First-principles data

With r2SCAN, we obtain for GdTb(PO₄)₂ (I4̄m2) (remark: 4f levels left out) an energy above the ground-state hull of 1 meV/atom, a density ρ of 5.72 g/cm3 and a net magnetisation (Tb-4f moments not included) of 7 μB per formula unit.

With r2SCAN+SOC, we obtain for As_In in B2 PdIn (1 out of 16) a density of states within about 0.4 eV of the Fermi energy of 0.320 states/eV per atom.

Calculations on Pt2AgAuGa4 (Pm) (+2% biaxial strain in the (010) plane, other dimensions held) with r2SCAN yield an average nearest-neighbor distance of 2.556 Å, a shortest Pt–neighbor distance in the first coordination shell of 2.498 Å and a maximum first-shell Pt–neighbour separation r_max of 2.631 Å.

Calculations on CrTe₅ (P2/m) with r2SCAN+rVV10 yield an interlayer sliding barrier of 6.65 meV Å⁻² and an interlayer slip barrier (harder-to-shear interface if there are two) of 6.65 meV Å⁻².

With r2SCAN, we obtain for CaCuGe3 (P2/m) a PDOS(EF) of calcium 3d orbitals per eV per atom of Ca of 0.26, a PDOS(EF) of copper 3d orbitals per eV per atom of Cu of 0.10, a PDOS(EF) of germanium 4s orbitals per eV per atom of Ge of 0.039 and a PDOS(EF) of germanium 4p orbitals per eV per atom of Ge of 0.26.

Calculations on RbMnP (P4/nmm) with r2SCAN+rVV10 yield an average Rb Bader charge of 0.71 e, an average Mn Bader charge of 0.86 e and an average P Bader charge of -1.57 e.

With r2SCAN, we obtain for Ca5Si3 (I4/mcm) a bulk modulus B0 of 43 GPa.

Calculations on Ni9Sn2Te (P4/mmm) with r2SCAN yield a ρλ figure of merit along the worst transport axis of 39.5 ×10⁻¹⁶ Ω m².

With r2SCAN, we obtain for a (011)-oriented MnB₄ surface (Immm) (B termination above Mn) a work function Φ of 4.9 eV.

With optB86b-vdW, we obtain for L21 MnCo₂Ge (remark: doubtful: the average over energy may be far from the value at the Fermi level itself, and can even change the other way) a spin polarisation of the electronic states near the Fermi level of 60.37 %.

Calculations on Sc2RuGa3 (R-3m) with r2SCAN yield an imaginary dielectric function ε2 (interband only) at 0.5 eV of 63, an imaginary dielectric function ε2 (interband only) at 0.75 eV of 30, an imaginary dielectric function ε2 (interband only) at 1 eV of 27, an imaginary dielectric function ε2 (interband only) at 1.25 eV of 27, an imaginary dielectric function ε2 (interband only) at 1.5 eV of 21 and an imaginary dielectric function ε2 (interband only) at 2 eV of 15.

Calculations on AgTeS (P1) with r2SCAN+rVV10 yield an electron effective mass m* of 0.27 m0.

Calculations on ScAu₄ (I4/m) with r2SCAN yield a Sc-projected mean phonon frequency of 207 cm^-1 and an Au-projected mean phonon frequency of 87 cm^-1.

With r2SCAN, we obtain for Ra₂SiO₄ (C2/m) (remark: the crystal is unstable) a ΔE_rxn for release of solid SiO₂ of 1.51 eV per formula unit of SiO₂.

With PET-OMat-S (machine-learned potential), we obtain for Nb₄CrFeB₄ (P4/m) an average volume per atom of 11 A^3/atom.

With r2SCAN+rVV10 shifted to the HSE06 gap, we obtain for C₁₄H₁₁F₂N₃S (P1̄) a n∞ of 1.79, a high-frequency dielectric constant of 3.22, a refractive index n (λ = 589 nm) of 1.84, a long-wavelength refractive-index anisotropy of 0.278, a double refraction for 589 nm light of 0.318 and an Abbe value of 21.